{"formula": "K3PO3Se", "sg": "P21/m, no. 11", "xc": "r²SCAN shifted to the HSE06 gap", "refractive index at long wavelengths": 1.71, "electronic permittivity": 2.92, "refractive index at 589 nm": 1.74, "birefringence at long wavelengths": 0.113, "birefringence at 589 nm": 0.128, "Abbe number": 32}
{"formula": "MnSn(BO3)2", "sg": "R-3", "case": "(01-12) surface, ending in half a plane of O over half a plane of B2O2, half a plane of O and MnSn", "xc": "r²SCAN+U", "filled surface states above valence top [eV]": 0.12, "empty surface states below conduction bottom [eV]": 0.12, "tensile surface stress averaged over directions [N/m]": 1.0}
{"formula": "ZrScAsTe", "sg": "R3m, no. 160", "xc": "r²SCAN+rVV10", "energy of formation [eV per atom]": -1.40}
{"formula": "Ga3Nb4Ta", "sg": "I4/mcm, no. 140", "xc": "DFT (r2SCAN)", "mean Bader charge (Ta) [e]": 0.41, "mean Bader charge (Nb) [e]": 0.64, "mean Bader charge (Ga) [e]": -0.99}
{"formula": "MgB4O7", "sg": "Cc", "xc": "r²SCAN+rVV10", "density [g/cm³]": 2.67, "cohesive energy [eV/atom]": 6.58}
{"formula": "LiAg2PaS4", "sg": "P2/m", "xc": "DFT (r2SCAN)", "electron mass (along b) [m_e]": 3.1, "electron mass (along [101]) [m_e]": 4.2, "electron mass (along [10−1]) [m_e]": 33}
{"formula": "CsScSe2O8", "sg": "P-3, no. 147", "xc": "diffusion Monte Carlo on cohesion (with LDA's fixed nodes, against r²SCAN+rVV10)", "correction by diffusion Monte Carlo to the cohesive energy [eV per atom]": -0.13}
{"formula": "Pd5Zr3", "sg": "P4/mmm, no. 123", "case": "+0.75% uniaxial strain along [110]", "xc": "DFT (r2SCAN)", "calculated band gap [eV]": 0.00}
{"formula": "CsCu2F5", "sg": "P21/c", "xc": "DFT (r2SCAN)", "mean electron mass [electron masses]": 14.00}
{"formula": "TiZr2Se6", "sg": "C2/m, no. 12", "case": "hole-type charge carriers", "xc": "r²SCAN + SOC", "remark": "The undoped crystal's own electrons and holes change the coefficient by 10 μV/K or more up to 10¹⁹ per cm³ at 300 K, up to 10²⁰ at 600 K and up to 10²⁰ at 900 K, and the second set's often at heavier doping and lower temperature too. Those values hang on the gap, and on giving electrons and holes the same relaxation time. r2SCAN usually makes a gap too narrow. HSE06 gives these bands a gap of 0.47 eV", "highest power factor over relaxation time (300 K) [×10¹⁰ W/(m K² s)]": 7.7, "highest power factor over relaxation time (600 K) [×10¹⁰ W/(m K² s)]": 22, "highest power factor over relaxation time (900 K) [×10¹⁰ W/(m K² s)]": 37}
{"formula": "Fr2HfB2O6", "sg": "R-3m, no. 166", "xc": "DFT (r2SCAN)", "nearest neighbours (B–O) [Å]": 1.38, "nearest neighbours (Hf–O) [Å]": 2.08, "nearest neighbours (Fr–O) [Å]": 3.05}
{"formula": "Pca21 HfO2(100) on R-3m Sb2Te2Se(0001)", "xc": "r²SCAN+rVV10", "work of separation [J/m²]": 0.27, "shortest distance across [Å]": 3.12, "interface dipole [eV]": 0.30}
{"formula": "amorphous Si58Al32P10 oxide", "xc": "r²SCAN+rVV10", "remark": "a learned potential made the glass", "harmonic heat capacity (500 K) [J/(g K)]": 0.978, "harmonic heat capacity (600 K) [J/(g K)]": 1.04}
{"formula": "WKCsS4", "sg": "P21/m, no. 11", "xc": "r²SCAN+rVV10", "energy above hull [meV/atom]": 0.0, "cohesive energy [eV/atom]": 4.38, "density [g/cm³]": 3.79, "formation energy with spin-orbit coupling [eV/atom]": -1.172}
{"formula": "FeZnGeO4", "sg": "P4122, no. 91", "xc": "hybrid DFT (HSE06)", "sizes of the largest moments within atomic spheres (Fe) [μB]": 3.34}
{"formula": "Ba3GeTe4", "sg": "Pmn21, no. 31", "xc": "r²SCAN+rVV10 shifted to the HSE06 gap", "refractive index at 589 nm (along a)": 3.04, "refractive index at 589 nm (along b)": 2.81, "refractive index at 589 nm (along c)": 2.81}